DFT results

Crystal & Space group & Case & Functional & Remark & Result \\
\hline
aluminum(110) [Fm-3m] grown on lanthanum copper oxyselenide (102) [P4/nmm], lattice match 3 & - & - & r2SCAN+rVV10 & this method failed a lab check: work of separation & work per unit area to separate the interface into two free surfaces 1.20 J/m^2 \\
Cu1 In4 S8 Sn1 & R3m & - & r²SCAN & - & square root of the c-axis mean-square displacement (MSD) of S at 298 K 0.105 Å; rms displacement of S perpendicular to c at 298 K 0.100 Å \\
As1 Cr1 O6 Sr1 & P312 & - & r2SCAN with spin–orbit coupling & - & orbital moment of Cr for c-axis magnetisation -0.006 Bohr magnetons; orbital magnetic moment of chromium with spins along [1 −1 0] -0.022 Bohr magnetons \\
Cs6 F8 Si1 Te1 & Fm-3m & - & HSE & - & calculated energy gap 3.45 eV \\
C2 Hf1 Si1 Zr3 & Cmcm & - & r²SCAN & - & bulk modulus 172 GPa \\
olshanskyite (Ca2[B3O3(OH)6](OH)·3H2O) & - & - & r²SCAN & - & elastic constant C11 85.9 GPa; elastic constant C12 28.9 GPa; elastic constant C13 28.0 GPa; elastic constant C22 104 GPa; elastic constant C23 27.1 GPa; elastic constant C33 126 GPa \\
Bi3 In1 S6 & R3m & (0001) in-plane biaxial strain of +1.5% & PET-MAD-S 1.6+D3(BJ) (machine-learned potential) & - & min. optical phonon freq. at Γ (imag. as negative) 20.09 cm⁻¹ \\
C4H10N2O10Zn & C2/c & (001) surface, ending in 2 O over O, N and Zn, from the bulk band edges & r2SCAN+rVV10 & - & surface IP 7.95 eV \\